Calculated properties

- orthorhombic BaEu2ZnO5 (#62): RPBE unit-cell volume (Z = 4) 553.7 Å³